DFT results

[vdW-DF3-opt1] trigonal MoTaSi2C4 (P3m1, no. 156): unit cell volume = 94.54 Å³, number of atoms in the cell = 8, volume per atom = 11.82 Å³
[r2SCAN meta-GGA] W4Co3B2 (Cmmm): unit cell volume = 213.1 Å³, number of atoms in the cell = 18
[DFT (PBEsol)] cubic Mg2Si (Fm-3m, no. 225): volume of the conventional unit cell = 253.1 Å³, number of formula units Z = 4
[BEEF-vdW] rhombohedral Ni3TeO6 (R3, no. 146): conventional cell volume (hexagonal axes) = 325.8 Å³, number of formula units Z = 3
[DFT-LDA] rhombohedral CuAg6 (R-3, no. 148): cell volume (hexagonal axes) = 324.7 Å³, number of atoms in the cell = 21
[PET-MAD-S 1.6 (machine-learned potential)] FrNa2SbS4 (I-42m): unit cell volume (16 atoms) = 497.7 Å³
[r2SCAN+rVV10] monoclinic C10H16Cl2Si2 (P2_1/c, no. 14): unit cell volume = 657.0 Å³, number of atoms in the cell = 60, volume per atom = 10.95 Å³
[DFT (PBEsol)] tetragonal Cu2KCsC4 (P4/mmm, no. 123): conventional cell volume = 404.9 Å³, number of formula units Z = 2